* BiCuS in P1: r²SCAN D(E_F) with spin-orbit interaction 0.19 per eV per atom
* K2NiF4-type Ca2GeO4 in I4/mmm, neutral missing calcium atom (VCa), Ca-rich regime: r²SCAN (remark: Another defect let the crystal relax to a form that is 4 meV per atom lower, so the crystal is unstable at 0 K) formation energy before relaxation 10.37 eV
* Cs2B12Br12 in R-3: r2SCAN+rVV10 calculated smallest direct gap 3.16 eV
* Sr4Bi2S in Cmce: r2SCAN shifted to the HSE06 gap + spin-orbit coupling long-wavelength index of refraction 3.05, high-frequency relative permittivity 9.32, index of refraction at 589 nm 3.33, birefringence in the long-wavelength limit 0.207, birefringence at a wavelength of 589 nm 0.208, lowest photon energy with direct absorption coefficient α_dir ≥ 1 μm⁻¹ 0.86 eV